First-principles data

## cubic Cs2YGaI6 in Fm-3m
r2SCAN+rVV10 results
mean Bader effective charge QB of Cs: 0.87 e
mean Bader effective charge QB of Y: 1.95 e
mean Bader effective charge QB of Ga: 0.59 e
mean Bader effective charge QB of I: -0.71 e

## L10 NiFe, under +2.4% shear between [001] and [100]
EAM (force field) results
strain energy per atom: 2.077 meV/atom
shearing stress (τ): 2.442 GPa

## Hf3NiRh2Ga3 in P-62m
r²SCAN results
size of the Ga NMR quadrupolar coupling CQ: 19.2 MHz
highest-frequency Ga NQR line: 10.6 MHz

## (1 1 -1)-oriented monoclinic Ag2ZnMnO4 surface in P2/m, top layer O, then O and Ag2ZnMn, from the bulk band edges
HSE results
surface IP: 5.97 eV